Simulation summary

InScTe3 [Cmc21], two-dimensional (2D) nanosheet, layer count 2 by r2SCAN+rVV10 -> avg. NN distance rNN 2.806 Å, distance between the outermost atomic planes 19.26 Å, mean spacing of neighbouring layers 10.92 Å
Rh7Er4Sb6 [Im-3m] by r²SCAN -> Sb-site Vzz 8.84 ×10²¹ V/m², asymmetry parameter of the electric field gradient at Sb 0.00, Sb NQCC (absolute value) 116 MHz, Sb NQR frequency ν_NQR (highest line) 34.8 MHz
YCuGa2Al [I-4m2] by r²SCAN -> partial DOS of Y 4d states at EF per eV and Y atom 0.39, partial DOS of Cu 3d states at EF per eV and Cu atom 0.061, partial DOS of Ga 4s states at EF per eV and Ga atom 0.010, partial DOS of Ga 4p states at EF per eV and Ga atom 0.15, partial DOS of Al 3p states at EF per eV and Al atom 0.10
C18H10Cl2N2O [P-1] by r2SCAN+rVV10 -> m*_DOS (electrons) 8.8 m_0, CB effective density of states at room temperature 6.5e+20 cm^-3, splitting between the lowest and second-lowest conduction bands 0.02 eV, hole effective mass mh* 18 m_0, hole DOS effective mass 8.2 m_0, effective density of states in the valence band at room temperature 5.9e+20 cm^-3
huntite-type CeSc3B4O12 by r2SCAN+U -> total magnetic moment per atom 0.05 μB per atom
U4Co3Ni [R3] by r²SCAN -> average volume per atom 15.5 Å^3/atom
Ga2InAg [P4/mmm], neutral antisite Ag on the In sublattice, vs. pure elements, 32 atoms/cell by r2SCAN+D3(BJ) -> E_f 0.12 eV
ZnErAsO [P4/nmm] by HSE06 -> ion-clamped dielectric constant 8.58, index of refraction 2.93, birefringence magnitude 0.432, normal-incidence reflectivity from ε∞ 0.241, electronic polarisability 11.5 Å³ per formula unit